At the DFT-r2SCAN level, ScGe (Pnma) shows a bulk modulus of 98 GPa. At the DFT-PBEsol level, Cu2GaAl2 (P-3m1) shows an elastic constant C33 of 218.8 GPa, an elastic constant C44 of 44.75 GPa, a direction-averaged Drude plasma frequency of 6.824 eV, a ħω_p,ab of 7.297 eV, a ħω_p,c of 5.765 eV and a product of resistivity and electron mean free path, averaged over directions of 10.74 10⁻¹⁶ Ω m². According to r²SCAN+U, LaMnGeO5 (P-1) has a C45 of 6.6 GPa, a C46 of -2.8 GPa and a C56 of 0.1 GPa. At the r²SCAN + SOC level, hole transport in Ti₂La₂O₇ (#36) shows a S (600 K, doping 1e+18 cm⁻³) of 784 μV K⁻¹, a S (600 K, doping 1e+19 cm⁻³) of 585 μV K⁻¹, a S (600 K, doping 1e+20 cm⁻³) of 387 μV K⁻¹ and a S (600 K, doping 1e+21 cm⁻³) of 193 μV K⁻¹. According to r²SCAN+rVV10, LiAuIn2Te4 (I-42m) has an avg. Bader vol. (Li) of 3.9 Å^3, an avg. Bader vol. (Au) of 29.8 Å^3, an avg. Bader vol. (In) of 24.7 Å^3 and an avg. Bader vol. (Te) of 44.1 Å^3. At the PET-OMAD-S (machine-learned potential) level, B₃N₂P (#119) shows an arithmetic mean of the Voigt and Reuss shear moduli of 233.0 GPa, a Hill Young's modulus EH of 538.2 GPa, an elastic constant C11 of 517.0 GPa, an elastic constant C12 of 73.48 GPa, an elastic constant C13 of 148.4 GPa and an elastic constant C33 of 582.6 GPa. According to DFT-r2SCAN, GaPdLi₂ (#216) has a SC gap of 0.070 meV, a London magnetic penetration depth of 31 nm, a coherence length of 2000 nm, an electronic specific heat coefficient γ including electron-phonon enhancement of 4.6 mJ/(K² mol of formula units), a total DOS at the Fermi level (both spins) of 0.34 per eV per atom and a ħΩ_p of 7.6 eV. According to r²SCAN+rVV10, UCaRb₂S₄ (#10) has a convex hull distance ΔE_hull of 0.0 meV atom⁻¹, a cohesive energy per atom of 4.68 eV atom⁻¹ and a ρ of 4.31 g/cc. According to DFT-r2SCAN, Nb₂Ti₃KN₆ (#164) has a total magnetic moment per atom of 0.00 μB per atom. At the DFT-r2SCAN level, CuMgKSe₂ (#13) (under 6 GPa) shows a cell volume per atom of 21.9 A^3/atom. At the DFT-PBEsol level, ordered Sc₀.₅Ga₀.₅N (#156) shows a lowest zone-centre optic mode frequency (negative when imaginary) of 145.9 1/cm, an average ε∞ of 6.603 and a static refractive index n(0) averaged over directions of 2.570. At the r²SCAN+rVV10 with HSE06 band edges level, interstitial Cs (Csᵢ) in CsAsSe₂ (#61) (at the allowed chemical potentials that minimize its formation energy) (remark: further charges may be stable) shows a formation energy with the Fermi level at midgap of 2.41 eV. According to r²SCAN+rVV10, Li3TaSeS3 (R3m) has an energy separation between the two highest valence bands of 0.00 eV. At the DFT-r2SCAN level, Ga₂Ir₂Ca (#129) shows a N(EF) with SOC of 0.34 per eV per atom. At the DFT-r2SCAN level, BiSr₃O₃Cl₃ (#62) shows a c-axis hole effective mass of 10 mₑ, a hole effective mass along the b axis of 13 mₑ and a hole effective mass along a of 24 mₑ. At the DFT-r2SCAN level, RbTi2(PO4)3 (R-3c) shows a formation energy from the elements of -2.79 eV atom⁻¹.